{"compound": "triclinic Tl2MgNiAl10F36", "space_group": "P-1, No. 2", "method": "r2SCAN", "volume of the unit cell [Å³]": 611.0, "number of formula units Z": 1}
{"compound": "B2 TiRu", "space_group": "Pm-3m, No. 221", "method": "LDA", "unit cell volume (2 atoms) [Å³]": 27.62}
{"compound": "trigonal TaV2S4Se2", "space_group": "P3m1, No. 156", "method": "rev-vdW-DF2", "unit-cell volume (Z = 1) [Å³]": 173.1}
{"compound": "rhombohedral ScInAlGaO6", "space_group": "R3, No. 146", "method": "rSCAN", "unit cell volume (hexagonal axes) [Å³]": 312.1, "number of formula units Z": 3, "volume per atom [Å³]": 10.40}
{"compound": "Zr3Ti3Si2B", "space_group": "P-62m", "method": "PBE", "unit cell volume (9 atoms) [Å³]": 150.2}
{"compound": "CaCu3Ge4O12", "space_group": "Im-3", "method": "r2SCAN", "unit-cell volume (Z = 2) [Å³]": 376.0, "volume per atom [Å³]": 9.400}
{"compound": "orthorhombic Mg2PN3", "space_group": "Cmc2_1, No. 36", "method": "r2SCAN+rVV10", "conventional cell volume [Å³]": 257.5, "number of atoms in the cell": 24}
{"compound": "L12 Ni3Cu", "method": "r2SCAN", "unit cell volume [Å³]": 42.76, "number of atoms in the cell": 4}
{"compound": "orthorhombic TlAgHgTe2", "space_group": "Pmc2_1, No. 26", "method": "r2SCAN+rVV10", "conventional cell volume [Å³]": 597.2, "number of formula units Z": 4, "volume per atom [Å³]": 29.86}
{"compound": "CdBe3Se2Te2", "space_group": "R3m", "method": "MACE-MPA-0 (machine-learned potential)", "volume of the conventional unit cell (hexagonal axes, 24 atoms) [Å³]": 555.8, "volume per atom [Å³]": 23.16}
{"compound": "Fe7Ga3", "space_group": "C2/m", "method": "PBEsol", "unit cell volume [Å³]": 235.0, "number of atoms in the cell": 20}
{"compound": "orthorhombic ScTiGa2", "space_group": "Pmm2, No. 25", "method": "PET-OMAD-S (machine-learned potential)", "cell volume [Å³]": 71.54, "number of atoms in the cell": 4, "volume per atom [Å³]": 17.89}
{"compound": "Zn2InPN4", "space_group": "Pmn21", "method": "PET-MAD-S 1.6 (machine-learned potential)", "volume of the conventional unit cell [Å³]": 184.3, "number of formula units Z": 2}
{"compound": "tetragonal In2SnS", "space_group": "I-42d, No. 122", "method": "HISS", "unit cell volume (16 atoms) [Å³]": 485.3, "volume per atom [Å³]": 30.33}
{"compound": "orthorhombic ZnCuGaAl", "space_group": "Cmme, No. 67", "method": "r2SCAN+SOC", "unit-cell volume (16 atoms) [Å³]": 229.7}
{"compound": "tetragonal Ba5Ag2Ga", "space_group": "I4/mcm, No. 140", "method": "r2SCAN", "volume of the conventional unit cell (32 atoms) [Å³]": 1296, "volume per atom [Å³]": 40.50}
{"compound": "tetragonal elemental fluorine (F)", "space_group": "I4/m, No. 87", "method": "HSE06+D3", "remark": "doubtful: two programs disagree under rev-vdW-DF2", "cell volume V (16 atoms) [Å³]": 281.4}
{"compound": "tetragonal LaY3Au2", "space_group": "P4/mmm, No. 123", "method": "r2SCAN", "volume of the conventional unit cell [Å³]": 164.6, "number of atoms in the cell": 6, "volume per atom [Å³]": 27.44}
{"compound": "NpH3", "space_group": "P-3m1", "method": "LDA", "cell volume V [Å³]": 71.62, "number of formula units Z": 2}
{"compound": "Ca3MgPa2N6", "space_group": "C2/m", "method": "r2SCAN", "unit cell volume [Å³]": 352.1, "number of atoms in the cell": 24, "volume per atom [Å³]": 14.67}
{"compound": "Ni2CuAl3", "space_group": "Cmmm", "method": "PBEsol", "cell volume V (Z = 2) [Å³]": 144.7}
{"compound": "chalcopyrite zinc germanium dinitride", "method": "WC", "cell volume (16 atoms) [Å³]": 183.2, "volume per atom [Å³]": 11.45}
{"compound": "orthorhombic cobalt arsenic sulfide (CoAsS)", "space_group": "Pmn2_1, No. 31", "method": "HSE12s", "cell volume V [Å³]": 88.40, "number of formula units Z": 2}
{"compound": "ZrAlC", "space_group": "P4/nmm", "method": "r2SCAN", "unit cell volume (6 atoms) [Å³]": 84.90}
{"compound": "hexagonal HfIrIn", "space_group": "P-62m, No. 189", "method": "r2SCAN+SOC", "cell volume (9 atoms) [Å³]": 166.1}
{"compound": "L12 Cu3Au", "method": "PET-OMAD-S (machine-learned potential)", "unit cell volume (4 atoms) [Å³]": 51.11, "volume per atom [Å³]": 12.78}
{"compound": "TaSi", "space_group": "I41/amd", "method": "PET-MAD-S 1.6 (machine-learned potential)", "remark": "doubtful: it relaxed to a cell whose proportions differ from the given one's by over 8%", "conventional cell volume [Å³]": 123.8, "number of formula units Z": 4}
{"compound": "tetragonal CuZnGaSe3", "space_group": "I-42d, No. 122", "method": "r2SCAN+rVV10", "volume of the conventional unit cell [Å³]": 1047, "number of formula units Z": 8}
{"compound": "cubic Zn8Te7Se", "space_group": "F-43m, No. 216", "method": "r2SCAN+rVV10", "conventional cell volume (64 atoms) [Å³]": 1756}
{"compound": "monazite cerium orthophosphate", "method": "LDA", "unit-cell volume (24 atoms) [Å³]": 286.3}
{"compound": "Ge2Si", "space_group": "P3m1", "method": "Tersoff (force field)", "cell volume [Å³]": 130.3, "number of formula units Z": 2}
{"compound": "triclinic V4AlZn5", "space_group": "P1, No. 1", "method": "PBEsol", "unit cell volume (Z = 1) [Å³]": 135.3}